crystal, space group, system, functional, remark, result
Na₂YO₂F, P-3m1, -, DFT-r2SCAN, -, density 3.85 g/cc; energy relative to competing phases 11 meV per atom; crystal binding energy relative to isolated atoms 5.15 eV/atom
TiFe₇, Im-3m, -, DFT-r2SCAN, -, density 7.58 g/cc
Cu2HgSiSeTe3, Cm, Cm order with 50% unlike pairs, DFT-r2SCAN, -, "density 6.300 g/cc; mean nearest-neighbour (NN) spacing 2.488 angstrom; lattice parameter a 11.93 angstrom; b-axis lattice constant 8.563 angstrom; unit cell dimension c 8.437 angstrom; ∠(a, c) of the conventional cell 90.16 degrees"
amorphous Ta₁₉.₁Al₁₃.₃O₆₇.₆, -, -, r2SCAN+rVV10, a learned potential made the glass, density 6.261 g/cc; Young modulus 100.313 GPa; average coordination number of the cations 5.234; bond length (mean) 1.910 angstrom; ΔE_f -3.077 eV/atom
Mo₃N₄, Pbcn, -, DFT-r2SCAN, -, density 7.52 g/cc; crystal binding energy relative to isolated atoms 5.70 eV/atom; Fermi-level density of states 0.02 per eV per atom
ZnAlSbTe, R3m, -, r2SCAN+rVV10, -, density 4.95 g/cc; energy relative to competing phases 9 meV per atom; crystal binding energy relative to isolated atoms 3.06 eV/atom
amorphous Hf₂₀.₅Sc₁₈.₉O₄₃N₁₇.₆, -, -, r2SCAN+rVV10, a learned potential made the glass, density 7.17 g/cc
CsAgF₆, P4₂/mcm, -, DFT-r2SCAN, -, density 3.70 g/cc; energy relative to competing phases 28 meV per atom; crystal binding energy relative to isolated atoms 2.58 eV/atom